Calculated properties

r2SCAN predicts that YLaCF (P-3m1) has a conventional cell volume (16 atoms) of 299.5 Å³ and a volume per atom of 18.72 Å³.
MACE-MPA-0 (machine-learned potential) predicts that TaScCa2O6 (Fm-3m) has a conventional cell volume (Z = 4) of 527.8 Å³.